Computed values

When GdLuMn2I (P63mc, no. 186) is calculated with r²SCAN+rVV10, the net magnetic moment is 0.00 μB per atom.